First-principles data

With DFT (LDA), we obtain for Ho-211 (BaHo<sub>2</sub>CuO<sub>5</sub>) (remark: in its own antiferromagnetic order; 4f moments left out) a total spin moment of 0.00 μB/formula unit.

Calculations on Fe<sub>2</sub>NiPt [I-4m2] with DFT (r2SCAN) yield a total spin moment of 7.3 μB/formula unit.

With r2SCANh, we obtain for Cu<sub>16</sub>Zn<sub>8</sub>Sn<sub>7</sub>MoS<sub>32</sub> [Cm] (remark: the magnetic order is undecided) a total spin moment of 2.00 μB/formula unit.

Calculations on Sc<sub>2</sub>AlSiB<sub>2</sub>C<sub>2</sub> [P3m1] with DFT (r2SCAN) yield a total spin moment of 0.00 μB/formula unit.

With r2SCAN+rVV10, we obtain for K<sub>8</sub>PuO<sub>6</sub> [R-3] a total spin moment of 2.01 μB/formula unit.

Calculations on ScAuAl [P-62m] with DFT (r2SCAN) yield a total spin moment of 0.00 μB/formula unit.

With DFT (r2SCAN), we obtain for Cs<sub>3</sub>PbF<sub>5</sub> [P6<sub>3</sub>mc] a total spin moment of 0.00 μB/formula unit.

With r2SCAN+rVV10, we obtain for CaScSb [I4/mmm] a total spin moment of 0.8 μB/formula unit.

With r2SCAN+rVV10, we obtain for Al<sub>2</sub>Se<sub>3</sub> [P-3m1] a total spin moment of 0.00 μB/formula unit.

Calculations on Ca<sub>2</sub>NiCoN<sub>2</sub> [P4<sub>2</sub>/mnm] with DFT (r2SCAN) yield a total spin moment of 1.00 μB/formula unit.

Calculations on In<sub>7</sub>Sb<sub>3</sub>Te<sub>6</sub> [C2] with hybrid DFT (HSE06) yield a total spin moment of 0.00 μB/formula unit.

Calculations on AlRuO<sub>4</sub> [P2<sub>1</sub>/c] with DFT (r2SCAN) yield a total spin moment of 0.00 μB/formula unit.